Calculated properties

Compound & Symmetry & Method & E$_{f}$ [eV atom⁻¹] \\
\hline
ThIr & Cmcm & DFT-r2SCAN & -1.09 \\